DFT results

TaLaN₃ [Cm] by r²SCAN → theoretical Eg (direct) 1.83 eV, theoretical band gap in the presence of spin-orbit coupling 1.73 eV
Sc3Ni7Al2 [R-3m] by r²SCAN → bulk modulus K 152 GPa